Crystal  Space group  Method  Magnetic polarization J [T]  Spin polarization P at the Fermi energy [%]
ZnFe(PO4)2  P21/m, no. 11  r2SCAN+U  0.34  99
Zr-Mn-Zn compound Zr2MnZn  P4/mmm, no. 123  DFT (r2SCAN)  0.29  -39